Simulation summary

At the r2SCAN level, Cu3Ba2As4 [Ibam] shows a Ba-site Vzz of -2.59 ×10²¹ V/m², a (Vxx − Vyy)/Vzz at the Ba site of 0.71, a Ba NQCC (absolute value) of 14.8 MHz and a highest NQR transition frequency for Ba of 8.00 MHz.

At the r2SCAN level, monoclinic beta-molybdenum trioxide shows an ε∞ of 5.28, a phonon contribution to the static permittivity of 44.0, a refractive index (RI) of 2.30, a birefringence of 0.505, a reflectance in the transparent region below the gap of 0.155 and an αe of 7.64 Å³ per formula unit. When MoO3 (Pnma) is measured, the electronic permittivity is 5.31 and the refractive index is 2.3.

According to r2SCAN+rVV10, YbNaFr2Cl6 [Fm-3m] has an energy above the convex hull of 0.0 meV/atom, a ρ of 4.72 g/cc and a formation energy E_f calculated with spin–orbit coupling (SOC) of -2.421 eV atom⁻¹.

At the HSE06 level, NiPd2Ge4 [R-3m] shows a lowest optical phonon frequency at Γ (imaginary shown as negative) of 53.33 cm^-1.

According to r2SCAN, TaCaNa5P4 [Cc] has an energy above the convex hull of 0.0 meV/atom, a cohesion energy of 3.42 eV atom⁻¹, a ρ of 2.89 g/cc and a formation energy E_f calculated with spin–orbit coupling (SOC) of -0.790 eV atom⁻¹.

At the r2SCAN+rVV10 shifted to the HSE06 gap level, BeK4As2 [R-3m] shows a refractive index extrapolated to infinite wavelength of 2.18, an ε∞ of 4.76, an optical constant n at 589 nm of 2.50, a zero-frequency electronic birefringence Δn(0) of 0.335, a birefringence Δn at 589 nm of 0.540 and a threshold energy for direct absorption of 1 per micrometer of 2.42 eV.

At the r2SCAN+rVV10 shifted to the HSE06 gap level, C13H28N2O13 [P1] shows a refractive index extrapolated to infinite wavelength of 1.58, an ε∞ of 2.49, an optical constant n at 589 nm of 1.59, a zero-frequency electronic birefringence Δn(0) of 0.053, a birefringence Δn at 589 nm of 0.055 and an Abbe's number of 72.

At the r2SCAN level, Fe4Pt5 [I4/mmm] shows a plasma frequency of 5.22 eV, a root-mean-square Fermi velocity of 4.45 ×10⁵ m/s, a ρ0 × λ of 11.8 ×10⁻¹⁶ Ω m², a minimum unscreened plasma frequency of 5.10 eV, a largest principal value of ωp of 5.45 eV and a product of resistivity and electron mean free path along the most favourable axis of 9.37 ×10⁻¹⁶ Ω m².

According to r2SCAN, Au4La3Ca3 [Amm2] has a bulk elastic modulus of 52 GPa.

According to HSE06, Rb3Ce3ZrSe8 [R-3m] has a calculated minimum direct band gap of 2.45 eV.

At the r2SCAN+rVV10 level, monoclinic Pb2O3 (100) on a tetragonal BaSrTi2O6 (100) [perovskite (110)] substrate shows an interfacial work of separation of 0.89 J m⁻², a shortest interfacial contact distance of 2.48 angstrom and an interface dipole of 0.25 eV.

At the r2SCAN shifted to the HSE06 gap level, InIr2Ta2Sb [I-42d] shows a calculated absorption onset relative to the band gap of 0.42 eV, a threshold energy for direct absorption of 10 per micrometer of 2.34 eV, a direct-transition absorption coefficient α(589 nm) of 2.8 per μm and an ideal PCE at 0.5 μm absorber thickness (direct transitions only) of 21.5 %.